DFT results

Compound; Symmetry; System; Method; Remark; Result
intermetallic ZrTaFe₂; P4/mmm, #123; -; r2SCAN; metallic, and in good metals electrons carry most of the heat; "K/G 2.71; speed of sound (longitudinal) 4.93 km/s; sound velocity vT (shear mode) 2.45 km/s; Debye velocity 2.75 km/s; θD 330 K; lower limit of lattice thermal conductivity 0.89 W/m-K"
BaY2Pt9; R-3m; -; r2SCAN; -; density of states at the Fermi level 0.69 per eV per atom
Ba₂OTe; Cmcm, #63; T = 300 K; r2SCAN+rVV10; -; "median mean free path of heat-carrying phonons 8.6 nm; median speed of heat-carrying phonons 1.7 km/s; τ_median of heat-conducting phonons 5.8 ps"
ZnCrO(PO₄); C2/c, #15; -; r2SCAN+U shifted to the HSE06 gap; -; "n∞ 1.81; ε∞ 3.28; refractive index n (λ = 589 nm) 1.84; optical birefringence (λ → ∞) 0.124; Δn at 589 nm 0.134; Abbe no. 44"
Er(OH)Se; P3m1, #156; -; r2SCAN+rVV10; 4f moments left out; total magnetic moment per atom 0.0 μB/atom
YTiGe (yttrium titanium germanide); P4/nmm, #129; -; r2SCAN; -; "reflectance (λ = 450 nm) 51 %; reflectance (λ = 550 nm) 45 %; reflectance (λ = 633 nm) 47 %; reflectance (λ = 650 nm) 46 %"
intermetallic YMgRhPd; F4̄3m, #216; -; r2SCAN; -; "Fermi-level DOS projected onto Y 4d orbitals (per eV per Y atom) 0.52; Fermi-level DOS projected onto Rh 4d orbitals (per eV per Rh atom) 0.45; Fermi-level DOS projected onto Pd 4d orbitals (per eV per Pd atom) 0.26"
Y₂Ni₄Ga₃Si (yttrium nickel gallium silicide); P4̄m2, #115; neutral Ni_{Ga} (4-fold site), 30-atom host supercell; PBEsol; -; DOS within ~0.4 eV of EF 0.671 states/eV per atom
intermetallic La₂PdZn; P2₁/m, #11; -; r2SCAN; -; "minimum Pd–Zn interatomic distance 2.83 Å; minimum La–Pd interatomic distance 2.95 Å"
K₄Ba₃PaO₈ (potassium barium protactinium oxide); C2/m, #12; -; r2SCAN; -; "E above hull 69 meV/atom; E_coh per atom 4.90 eV atom⁻¹; density ρ 4.87 g/cm3; formation energy with SOC -2.497 eV atom⁻¹"
intermetallic Mg₃TiAu₁₂; P4/mmm, #123; -; r2SCAN; -; "titanium 3d occupation number per atom 2.8; centre of gravity of the occupied Ti 3d states with respect to the Fermi energy -2.03 eV; gold 5d occupation number per atom 9.8; centre of gravity of the occupied Au 5d states with respect to the Fermi energy -4.85 eV"
CuAlₓGa₁₋ₓTe₂ (x = 0.25); I4̄2d, #122; randomly mixed alloy; r2SCAN+rVV10; -; "mixing energy 0.4 meV/atom; regular solution parameter Ω 0.008 eV per shared site; density ρ 5.82 g/cm3; relative volume deviation from Vegard's law 0.0 %"
Mg5Ga3; I4/mcm; -; r2SCAN; -; total magnetic moment per atom 0.0 μB/atom
Pt₃Sb₂ (platinum antimonide); Ibam, #72; -; r2SCAN; -; "imaginary part of the interband dielectric function at 0.5 eV 49; imaginary part of the interband dielectric function at 0.75 eV 45; imaginary part of the interband dielectric function at 1 eV 40; imaginary part of the interband dielectric function at 1.25 eV 36; imaginary part of the interband dielectric function at 1.5 eV 33; imaginary part of the interband dielectric function at 2 eV 19"
P4/mbm V3B2(100) on I-42d ZnSnAs2(100); -; -; r2SCAN+rVV10 with HSE06 band edges; this method failed a lab check: a barrier's change between two metals on one substrate; "Schottky barrier Φn 0.114 eV; Schottky barrier Φp 0.529 eV"
KLu₂FeO₆ (potassium lutetium iron oxide); R3̄, #148; -; r2SCAN; -; "unit-cell parameter a 5.828 Å; lattice constant c 13.94 Å; density ρ 6.573 g/cm3; average nearest-neighbor distance 2.000 Å"
moganite (silicon dioxide); C2/c, #15; C_{O}, 8f site at (0.21, 0.43, 0.69); r2SCAN with HSE06 band edges; further charges may be stable; "(-/2-) thermodynamic transition level above the valence band edge 5.29 eV; (-/2-) thermodynamic transition level below the conduction band edge 2.49 eV"
AlPS2Se2; P1; -; AFQMC; -; E_coh per atom 3.643 eV atom⁻¹
TiSi₂(010) (C54 type) covered by RuAl(110); -; -; r2SCAN+rVV10; this method failed its lab check; "interfacial cleavage energy 4.14 J/m²; adhesion energy Wad (capped at twice the metal's surface energy) 4.14 J/m²; Young–Dupré contact angle 58 °"
YRu₂Ga₂C (yttrium ruthenium gallium carbide); P4/mmm, #123; -; r2SCAN; -; "Fermi-level DOS projected onto Y 4d orbitals (per eV per Y atom) 0.93; Fermi-level DOS projected onto Ru 4d orbitals (per eV per Ru atom) 0.58; Fermi-level DOS projected onto Ga 4s orbitals (per eV per Ga atom) 0.036; Fermi-level DOS projected onto Ga 4p orbitals (per eV per Ga atom) 0.28; Fermi-level DOS projected onto C 2p orbitals (per eV per C atom) 0.23"
W₃MoTe₆Se₂; P6̄m2, #187; -; r2SCAN+rVV10; -; "minimum W–Se interatomic distance 2.57 Å; minimum Mo–Te interatomic distance 2.71 Å; minimum W–Te interatomic distance 2.71 Å"
Sc4Ge2N; I4/mmm; -; r2SCAN; -; "dip position in the reflection spectrum 410 nm; reflectance at the dip 36 %"
Mg₆ZrS₈ (magnesium zirconium sulfide); Fm3̄m, #225; -; r2SCAN; -; ΔHf -1.7 eV atom⁻¹
Ca₃Ti₂O₇ (calcium titanium oxide); I4/mmm, #139; -; HSE06; -; V/N 12 Å³/atom
Si(110) (Fd3̄m) covered by YCrO₃(001) (Pnma); -; -; r2SCAN+rVV10; -; "work of separation (WoS) 2.18 J/m²; shortest film–substrate distance 1.75 Å; interface dipole potential -1.75 eV"
m-hafnium dioxide; -; Si_{Hf}–C_{O}; r2SCAN; -; "metastable (5+/4+) thermodynamic transition level above the valence band edge 0.30 eV; metastable (2+/+) thermodynamic transition level above the valence band edge 2.45 eV; metastable (+/0) thermodynamic transition level above the valence band edge 2.81 eV; metastable (0/-) thermodynamic transition level above the valence band edge 2.44 eV; metastable (-/2-) thermodynamic transition level above the valence band edge 2.64 eV"
intermetallic Zr₈Co₃Pd; C222, #21; -; r2SCAN; -; density ρ 7.39 g/cm3
SrIrF₆ (strontium iridium fluoride); R3̄, #148; -; r2SCAN; -; "in-plane electron effective mass m*ab 21 mₑ; electron effective mass along c 11 mₑ"
BaO3; Aea2; neutral O vacancy, site 4a at 0 0 0.47, O-rich; r2SCAN; -; change in total magnetization 0.0 μB
TiO₂(101) (I4₁/amd) with a ZnTe(110) (F4̄3m) overlayer; -; -; r2SCAN+rVV10 with HSE06 band edges; -; "hole barrier from ZnTe into TiO₂ 2.89 eV; electron barrier from TiO₂ into ZnTe 1.33 eV"
rock salt-type HfC(110) covered by W(110); -; -; r2SCAN+rVV10; -; "interfacial cleavage energy 4.99 J/m²; adhesion energy Wad (capped at twice the metal's surface energy) 4.99 J/m²; Young–Dupré contact angle 73.9 °; interlayer distance at the interface 1.75 Å"
Rb₃CePu₃S₈ (rubidium cerium plutonium sulfide); R3̄m, #166; -; r2SCAN+rVV10; One compound that might be among its lowest competing phases, CePu2S5 (structure by analogy, space group Pna2_1, with 32 atoms in its primitive cell), went uncalculated, so the energy above the hull may be too low; E above hull 11 meV/atom